## CoZn2Zr3 (space group #123)
DFT (r2SCAN) results
volumetric mass density: 7.22 g/cm3
decomposition energy ΔE_d (compound minus competing phases): 13 meV atom⁻¹
E_coh per atom: 4.43 eV per atom
D(E_F): 0.46 per eV per atom

## O4ReTi (space group #12)
DFT (r2SCAN) results
volumetric mass density: 7.75 g/cm3
decomposition energy ΔE_d (compound minus competing phases): 44 meV atom⁻¹
E_coh per atom: 6.37 eV per atom

## Ti3Re3GeSi2 (space group P-62m)
DFT (r2SCAN) results
volumetric mass density: 10.50 g/cm3
decomposition energy ΔE_d (compound minus competing phases): 70 meV atom⁻¹
E_coh per atom: 6.17 eV per atom
D(E_F): 0.19 per eV per atom

## silver orthovanadate (space group #122)
DFT (r2SCAN) results
volumetric mass density: 6.48 g/cm3
decomposition energy ΔE_d (compound minus competing phases): 76 meV atom⁻¹
E_coh per atom: 4.27 eV per atom

## B4TcU (space group #65)
DFT (r2SCAN) results
volumetric mass density: 10.23 g/cm3
E_coh per atom: 6.70 eV per atom
D(E_F): 0.33 per eV per atom

## AlF6KLiRb (space group #216)
DFT (PBE) results
volumetric mass density: 3.39 g/cm3
E_coh per atom: 4.53 eV per atom

## neodymium orthotantalate (space group #15)
DFT (PBE) results
volumetric mass density: 7.92 g/cm3
decomposition energy ΔE_d (compound minus competing phases): -56 meV atom⁻¹

## BP2Ta3Tc3 (space group #189)
DFT (r2SCAN) results
volumetric mass density: 12.34 g/cm3
decomposition energy ΔE_d (compound minus competing phases): 33 meV atom⁻¹
E_coh per atom: 6.88 eV per atom
D(E_F): 0.37 per eV per atom